| compound | space group | case | theory | result |
|---|---|---|---|---|
| titanium sulfide TiS | P4/nmm | fixed ZrS cell | DFT (PBE) | density of states within about 0.2 eV of the Fermi energy 1.015 states/eV per atom; average band velocity magnitude at EF 3.611 10⁵ m/s |
| Li2AuGe | F-43m | - | PBEsol+D3(BJ) | density of states within about 0.2 eV of the Fermi energy 0.257 states/eV per atom; average band velocity magnitude at EF 9.755 10⁵ m/s |
| GaAu | P4/nmm | - | DFT-LDA | density of states within about 0.2 eV of the Fermi energy 0.289 states/eV per atom |
| ZrTiBr2 | - | sheet, two layers, turned 180°, Br over Ti | r2SCAN meta-GGA | density of states within about 0.2 eV of the Fermi energy 0.564 states/eV per atom |
| AlB2-type YB2 | P6/mmm | -1% uniaxial strain along [11-20] | DFT-LDA | density of states within about 0.2 eV of the Fermi energy 0.346 states/eV per atom; average band velocity magnitude at EF 5.809 10⁵ m/s; energy relative to the unstrained structure 1.369 meV/atom; σ_uniaxial (tensile > 0) -3.777 GPa |
| rock-salt CdTe | Fm-3m | - | LAK | density of states within about 0.2 eV of the Fermi energy 0.440 states/eV per atom; average band velocity magnitude at EF 4.426 10⁵ m/s; E − EZB 249.4 meV/atom |
| AlB2-type TiB2 | - | - | r2SCAN meta-GGA | density of states within about 0.2 eV of the Fermi energy 0.129 states/eV per atom; free-carrier plasma energy averaged over all directions 3.757 eV; in-plane Drude plasma frequency 3.842 eV; Drude plasma frequency for light polarized along c 3.580 eV; direction-averaged ρλ 22.28 10⁻¹⁶ Ω m²; basal-plane ρλ 20.58 10⁻¹⁶ Ω m² |
| B2 ScAg | Pm-3m | +3% uniaxial strain along [001], other dimensions held | DFT (PBE) | density of states within about 0.2 eV of the Fermi energy 0.893 states/eV per atom; average band velocity magnitude at EF 4.169 10⁵ m/s; free-carrier plasma energy averaged over all directions 4.711 eV; in-plane Drude plasma frequency 4.676 eV; Drude plasma frequency for light polarized along c 4.781 eV; direction-averaged ρλ 10.89 10⁻¹⁶ Ω m² |